r2SCAN+rVV10 predicts that CaFe2S4 in P-3m1, trigonal has a conventional cell volume (7 atoms) of 152.8 Å³.
PBEsol gives Al2O6SrZr in P4/mmm, tetragonal a conventional cell volume (10 atoms) of 99.91 Å³.
rev-vdW-DF2 gives Mo2Se6W in P-6m2, hexagonal a conventional cell volume (9 atoms) of 190.5 Å³ and a volume per atom of 21.17 Å³.
r2SCAN predicts that Ca2Pb (dicalcium plumbide) in Fm-3m, cubic has a conventional cell volume of 438.5 Å³, a number of formula units Z of 4 and a volume per atom of 36.54 Å³.
r2SCAN gives BaO6SiTe in P312, trigonal a conventional cell volume of 125.6 Å³ and a number of atoms in the cell of 9.
PBE gives TiAl3-type Ga3Ta a conventional cell volume of 129.1 Å³, a number of formula units Z of 2 and a volume per atom of 16.14 Å³.
PBEsol gives B19 IrMo a conventional cell volume of 58.15 Å³ and a number of atoms in the cell of 4.
HSE06 predicts that AgAl2CuSe4 in I-42m, tetragonal has a conventional cell volume of 372.3 Å³ and a number of atoms in the cell of 16.
PET-OMat-S (machine-learned potential) gives O6Ta2V in P-42_1m, tetragonal a conventional cell volume of 217.8 Å³, a number of atoms in the cell of 18 and a volume per atom of 12.10 Å³.
PBE+U predicts that AlCrF6Na in Pc, monoclinic has a conventional cell volume of 223.9 Å³ and a number of atoms in the cell of 18.
r2SCAN gives AlLa2O4 in P-1, triclinic a conventional cell volume (28 atoms) of 458.4 Å³ and a volume per atom of 16.37 Å³.
PET-OMat-S+D3(BJ) (machine-learned potential) gives ordered Sb2Se1.5Te1.5 in P-1, triclinic a conventional cell volume (10 atoms) of 290.5 Å³ and a volume per atom of 29.05 Å³.
vdW-DF2 predicts that RhCu in P4/mmm has a conventional cell volume (Z = 1) of 29.35 Å³.
PBEsol predicts that MoP (molybdenum monophosphide) in P-6m2, hexagonal has a conventional cell volume of 28.30 Å³ and a number of formula units Z of 1.
r2SCAN gives Al2BLaRu2 in P4/mmm, tetragonal a conventional cell volume (6 atoms) of 100.9 Å³ and a volume per atom of 16.81 Å³.
r2SCAN gives LaNO5SiY2 in Cmc2_1, orthorhombic a conventional cell volume of 551.2 Å³ and a number of atoms in the cell of 40.
rSCAN predicts that ZrCu2Zn in Fm-3m has a conventional cell volume (Z = 4) of 233.7 Å³ and a volume per atom of 14.61 Å³.
r2SCAN gives Ca4CdSn2 in R-3m, rhombohedral a conventional cell volume (hexagonal axes) of 660.8 Å³ and a number of atoms in the cell of 21.
optPBE-vdW gives Cd2Hg3Te8Zn3 in P3m1, trigonal a conventional cell volume of 550.7 Å³, a number of atoms in the cell of 16 and a volume per atom of 34.42 Å³.
revTPSS predicts that defect chalcopyrite cadmium indium telluride has a conventional cell volume (14 atoms) of 499.1 Å³.
SevenNet-0+D3(BJ) (machine-learned potential) gives Mo3S6Se2W in Imm2, orthorhombic a conventional cell volume of 428.7 Å³ and a number of atoms in the cell of 24.
PBEsol gives Nb11Os in Immm, orthorhombic a conventional cell volume of 410.4 Å³ and a number of formula units Z of 2.
PBEsol+U predicts that Na2NiO2 in P-3m1, trigonal (remark: doubtful) has a conventional cell volume of 72.46 Å³ and a number of formula units Z of 1.
r2SCAN gives CsHS (cesium bisulfide) in P4mm, tetragonal a conventional cell volume (Z = 1) of 80.37 Å³.
PBEsol predicts that Hg2IN in P6_3/mmc, hexagonal has a conventional cell volume (16 atoms) of 445.2 Å³.
HSE06 gives ordered In0.25Al0.75As in P-43m, cubic a conventional cell volume (8 atoms) of 193.3 Å³.
PET-MAD-S 1.6+D3(BJ) (machine-learned potential) gives B4N3P in R-3m a conventional cell volume (hexagonal axes) of 549.0 Å³, a number of formula units Z of 6 and a volume per atom of 11.44 Å³.
r2SCAN gives AgCu7 in P2/m a conventional cell volume (8 atoms) of 97.73 Å³.
LDA gives K2Te (dipotassium telluride) in Fm-3m, cubic a conventional cell volume (Z = 4) of 497.2 Å³.
r2SCAN gives C6NTi8 in Fm-3m, cubic a conventional cell volume of 639.0 Å³ and a number of atoms in the cell of 60.
MACE-MPA-0 (machine-learned potential) predicts that PtPdSi2 in Pmc21 has a conventional cell volume (Z = 2) of 119.9 Å³.
r2SCAN+U+rVV10 gives NiCl3 (nickel(III) chloride) in P312, trigonal a conventional cell volume of 504.5 Å³, a number of atoms in the cell of 24 and a volume per atom of 21.02 Å³.